Computed values

We ran r2SCAN+rVV10 on Ba3In2O5Cl2 (I4/mmm, no. 139) and found that its density is 5.88 g/cm³, its energy above competing phases is -8 meV/atom and its cohesive energy is 4.98 eV/atom. When ordered Ba0.5Sr0.5SnN2 (I-4, no. 82) (superlattice period 1 + 1) is calculated with HSE06 hybrid DFT, the density is 6.063 g/cm³, the mean distance to the nearest neighbour is 2.216 Å, the lattice constant a is 5.983 Å, the lattice constant c is 7.933 Å, the mean distance from Ba to its 4 nearest neighbours is 2.706 Å and the mean distance from Sr to its 4 nearest neighbours is 2.610 Å. When melt-quenched amorphous 73.4ZrO2-26.6La2O3 (mol%) is calculated with r2SCAN+rVV10 (remark: a learned potential made the glass), the density is 5.786 g/cm³, the Young's modulus is 104.998 GPa, the mean coordination of the cations is 6.587, the mean bond length is 2.291 Å and the formation energy is -3.716 eV/atom. When TaNi2Te2 (Pnma, no. 62) is calculated with r2SCAN+rVV10, the density is 9.27 g/cm³, the energy above competing phases is 4 meV/atom, the cohesive energy is 4.98 eV/atom and the states at Fermi level is 0.47 per eV per atom. When Mg(ClO4)2·2H2O (C2/m, no. 12) is calculated with r2SCAN+rVV10, the density is 2.37 g/cm³. We ran r2SCAN meta-GGA on Ag4(SO4)Te (P213) and found that its density is 6.51 g/cm³, its energy above competing phases is -13 meV/atom and its cohesive energy is 3.56 eV/atom. We ran r2SCAN+rVV10 on melt-quenched amorphous Si0.52La0.35Al0.13O0.936N0.55 (remark: a learned potential made the glass) and found that its density is 4.33 g/cm³. When D019 WCo3 (treated as non-magnetic) is calculated with r2SCAN meta-GGA, the density is 13.36 g/cm³, the cohesive energy is 5.40 eV/atom and the states at Fermi level is 1.073 per eV per atom.